Calculated properties

barium yttrium nickel silicide (BaYNi₂Si₂) in P4mm / DFT (PBEsol) / cell volume 121.2 Å³ / number of atoms in the cell 6 / volume per atom 20.20 Å³
VMn intermetallic in Pm3̄m / DFT (PBEsol) / cell volume (2 atoms) 22.83 Å³